Q: What does DFT-r2SCAN give for Ba2HoReO6 (space group Fm-3m)?
A: The states at the Fermi level per eV per atom of its element (Ba 5d) is 0.080, the states at the Fermi level per eV per atom of its element (Ho 5d) is 0.092, the states at the Fermi level per eV per atom of its element (Re 5d) is 2.36 and the states at the Fermi level per eV per atom of its element (O 2p) is 0.23.

Q: What does DFT-r2SCAN give for Ag3AuSe3 (space group #2)?
A: The states at the Fermi level per eV per atom of its element (Ag 4d) is 0.14, the states at the Fermi level per eV per atom of its element (Au 5d) is 0.30 and the states at the Fermi level per eV per atom of its element (Se 4p) is 0.68.

Task: estimate the DFT-r2SCAN result for SrCoRhP2 (space group #119).
Answer: states at the Fermi level per eV per atom of its element (Sr 4d) 0.34, states at the Fermi level per eV per atom of its element (Co 3d) 0.53, states at the Fermi level per eV per atom of its element (Rh 4d) 0.37 and states at the Fermi level per eV per atom of its element (P 3p) 0.29

Q: What does DFT-r2SCAN give for Sc6SbAs3S2 (space group C2/m)?
A: The states at the Fermi level per eV per atom of its element (Sc 3d) is 0.52, the states at the Fermi level per eV per atom of its element (Sb 5s) is 0.002, the states at the Fermi level per eV per atom of its element (Sb 5p) is 0.10, the states at the Fermi level per eV per atom of its element (As 4s) is 0.002, the states at the Fermi level per eV per atom of its element (As 4p) is 0.066 and the states at the Fermi level per eV per atom of its element (S 3p) is 0.050.

Task: estimate the DFT-r2SCAN result for Fe8Al4C (space group Pmm2).
Answer: states at the Fermi level per eV per atom of its element (Fe 3d) 0.62, states at the Fermi level per eV per atom of its element (Al 3p) 0.20 and states at the Fermi level per eV per atom of its element (C 2p) 0.14

Q: What does DFT-r2SCAN give for CuAgIn (space group #62)?
A: The states at the Fermi level per eV per atom of its element (Cu 3d) is 0.058, the states at the Fermi level per eV per atom of its element (Ag 4d) is 0.045, the states at the Fermi level per eV per atom of its element (In 5s) is 0.097 and the states at the Fermi level per eV per atom of its element (In 5p) is 0.33.

Task: estimate the DFT-r2SCAN result for La6Zn23Ge (space group #225).
Answer: states at the Fermi level per eV per atom of its element (La 5d) 0.85, states at the Fermi level per eV per atom of its element (La 4f) 0.081, states at the Fermi level per eV per atom of its element (Zn 3d) 0.007, states at the Fermi level per eV per atom of its element (Ge 4s) 0.007 and states at the Fermi level per eV per atom of its element (Ge 4p) 0.39

Q: What does DFT-r2SCAN give for Pd5AlSb (space group #123)?
A: The states at the Fermi level per eV per atom of its element (Pd 4d) is 0.090, the states at the Fermi level per eV per atom of its element (Al 3p) is 0.15, the states at the Fermi level per eV per atom of its element (Sb 5s) is 0.019 and the states at the Fermi level per eV per atom of its element (Sb 5p) is 0.29.

Task: estimate the DFT-r2SCAN result for Ni2RhSe4 (space group Imma).
Answer: states at the Fermi level per eV per atom of its element (Ni 3d) 0.56, states at the Fermi level per eV per atom of its element (Rh 4d) 0.39 and states at the Fermi level per eV per atom of its element (Se 4p) 0.42

Task: estimate the DFT-r2SCAN result for ScZrFeRh (space group P4mm).
Answer: states at the Fermi level per eV per atom of its element (Sc 3d) 0.19, states at the Fermi level per eV per atom of its element (Zr 4d) 0.22, states at the Fermi level per eV per atom of its element (Fe 3d) 0.29 and states at the Fermi level per eV per atom of its element (Rh 4d) 0.21

Q: What does DFT-r2SCAN give for La3Zn8In3 (space group #71)?
A: The states at the Fermi level per eV per atom of its element (La 5d) is 0.96, the states at the Fermi level per eV per atom of its element (La 4f) is 0.091, the states at the Fermi level per eV per atom of its element (Zn 3d) is 0.010, the states at the Fermi level per eV per atom of its element (In 5s) is 0.046 and the states at the Fermi level per eV per atom of its element (In 5p) is 0.35.

Task: estimate the r2SCAN+U result for AgMgMnCl6 (space group P-31c).
Answer: states at the Fermi level per eV per atom of its element (Ag 4d) 0.35, states at the Fermi level per eV per atom of its element (Mn 3d) 0.45 and states at the Fermi level per eV per atom of its element (Cl 3p) 0.22

Q: What does DFT-r2SCAN give for Mg3AgSn2 (space group #123)?
A: The states at the Fermi level per eV per atom of its element (Ag 4d) is 0.035, the states at the Fermi level per eV per atom of its element (Sn 5s) is 0.076 and the states at the Fermi level per eV per atom of its element (Sn 5p) is 0.44.

Q: What does DFT-r2SCAN give for RhGaAl4 (space group #141)?
A: The states at the Fermi level per eV per atom of its element (Rh 4d) is 0.21, the states at the Fermi level per eV per atom of its element (Ga 4s) is 0.023, the states at the Fermi level per eV per atom of its element (Ga 4p) is 0.30 and the states at the Fermi level per eV per atom of its element (Al 3p) is 0.25.

Task: estimate the r2SCAN+rVV10 result for K8SrPo6 (space group #121).
Answer: states at the Fermi level per eV per atom of its element (Sr 4d) 0.10 and states at the Fermi level per eV per atom of its element (Po 6p) 0.75

Task: estimate the DFT-r2SCAN result for ZrTi2Ir2In3 (space group Amm2).
Answer: states at the Fermi level per eV per atom of its element (Zr 4d) 0.44, states at the Fermi level per eV per atom of its element (Ti 3d) 0.46, states at the Fermi level per eV per atom of its element (Ir 5d) 0.12, states at the Fermi level per eV per atom of its element (In 5s) 0.015 and states at the Fermi level per eV per atom of its element (In 5p) 0.12

Task: estimate the DFT-r2SCAN result for VCo5Al4 (space group #123).
Answer: states at the Fermi level per eV per atom of its element (V 3d) 1.29, states at the Fermi level per eV per atom of its element (Co 3d) 0.47 and states at the Fermi level per eV per atom of its element (Al 3p) 0.14

Q: What does DFT-r2SCAN give for La2RhPt3Sn4 (space group #115)?
A: The states at the Fermi level per eV per atom of its element (La 5d) is 0.72, the states at the Fermi level per eV per atom of its element (La 4f) is 0.089, the states at the Fermi level per eV per atom of its element (Rh 4d) is 1.10, the states at the Fermi level per eV per atom of its element (Pt 5d) is 0.29, the states at the Fermi level per eV per atom of its element (Sn 5s) is 0.030 and the states at the Fermi level per eV per atom of its element (Sn 5p) is 0.37.

Task: estimate the DFT-r2SCAN result for Mg4Ag15Ga (space group #123).
Answer: states at the Fermi level per eV per atom of its element (Ag 4d) 0.042, states at the Fermi level per eV per atom of its element (Ga 4s) 0.11 and states at the Fermi level per eV per atom of its element (Ga 4p) 0.64

Task: estimate the r2SCAN+rVV10 result for Au2Sn2Sb (space group #9).
Answer: states at the Fermi level per eV per atom of its element (Au 5d) 0.099, states at the Fermi level per eV per atom of its element (Sn 5s) 0.077, states at the Fermi level per eV per atom of its element (Sn 5p) 0.45, states at the Fermi level per eV per atom of its element (Sb 5s) 0.058 and states at the Fermi level per eV per atom of its element (Sb 5p) 0.46

Q: What does DFT-r2SCAN give for Ba2Co2P2N (space group #12)?
A: The states at the Fermi level per eV per atom of its element (Ba 5d) is 0.091, the states at the Fermi level per eV per atom of its element (Co 3d) is 0.32, the states at the Fermi level per eV per atom of its element (P 3p) is 0.17 and the states at the Fermi level per eV per atom of its element (N 2p) is 0.10.

Q: What does DFT-r2SCAN give for YScRhPd (space group #216)?
A: The states at the Fermi level per eV per atom of its element (Y 4d) is 0.46, the states at the Fermi level per eV per atom of its element (Sc 3d) is 0.49, the states at the Fermi level per eV per atom of its element (Rh 4d) is 0.43 and the states at the Fermi level per eV per atom of its element (Pd 4d) is 0.18.

Task: estimate the DFT-r2SCAN result for Tc2As3 (space group P-1).
Answer: states at the Fermi level per eV per atom of its element (Tc 4d) 0.60, states at the Fermi level per eV per atom of its element (As 4s) 0.014 and states at the Fermi level per eV per atom of its element (As 4p) 0.082

Task: estimate the DFT-r2SCAN result for Sc2CoP (space group #11).
Answer: states at the Fermi level per eV per atom of its element (Sc 3d) 0.27, states at the Fermi level per eV per atom of its element (Co 3d) 0.43 and states at the Fermi level per eV per atom of its element (P 3p) 0.19

Task: estimate the DFT-r2SCAN result for MnSi2 (space group #123).
Answer: states at the Fermi level per eV per atom of its element (Mn 3d) 0.82 and states at the Fermi level per eV per atom of its element (Si 3p) 0.090

Q: What does DFT-r2SCAN give for Zr2PdAl6 (space group P-3m1)?
A: The states at the Fermi level per eV per atom of its element (Zr 4d) is 0.53, the states at the Fermi level per eV per atom of its element (Pd 4d) is 0.068 and the states at the Fermi level per eV per atom of its element (Al 3p) is 0.096.

Task: estimate the DFT-r2SCAN result for Sr2Au2Zn (space group #12).
Answer: states at the Fermi level per eV per atom of its element (Sr 4d) 0.55, states at the Fermi level per eV per atom of its element (Au 5d) 0.041 and states at the Fermi level per eV per atom of its element (Zn 3d) 0.004

Q: What does r2SCAN+rVV10 give for Au2Te3Se (space group P-1)?
A: The states at the Fermi level per eV per atom of its element (Au 5d) is 0.19, the states at the Fermi level per eV per atom of its element (Te 5s) is 0.023, the states at the Fermi level per eV per atom of its element (Te 5p) is 0.53 and the states at the Fermi level per eV per atom of its element (Se 4p) is 0.41.

Task: estimate the DFT-r2SCAN result for La2PdCu3P4 (space group #115).
Answer: states at the Fermi level per eV per atom of its element (La 5d) 0.21, states at the Fermi level per eV per atom of its element (La 4f) 0.096, states at the Fermi level per eV per atom of its element (Pd 4d) 0.28, states at the Fermi level per eV per atom of its element (Cu 3d) 0.14 and states at the Fermi level per eV per atom of its element (P 3p) 0.36

Q: What does DFT-r2SCAN give for Ti3AlO (space group #63)?
A: The states at the Fermi level per eV per atom of its element (Ti 3d) is 0.82, the states at the Fermi level per eV per atom of its element (Al 3p) is 0.16 and the states at the Fermi level per eV per atom of its element (O 2p) is 0.039.

Q: What does DFT-r2SCAN give for Y2RuCu (space group #225)?
A: The states at the Fermi level per eV per atom of its element (Y 4d) is 0.54, the states at the Fermi level per eV per atom of its element (Ru 4d) is 0.43 and the states at the Fermi level per eV per atom of its element (Cu 3d) is 0.095.

Q: What does DFT-r2SCAN give for Sc2Zr4Sn3C3 (space group #15)?
A: The states at the Fermi level per eV per atom of its element (Sc 3d) is 0.40, the states at the Fermi level per eV per atom of its element (Zr 4d) is 0.54, the states at the Fermi level per eV per atom of its element (Sn 5s) is 0.021, the states at the Fermi level per eV per atom of its element (Sn 5p) is 0.20 and the states at the Fermi level per eV per atom of its element (C 2p) is 0.049.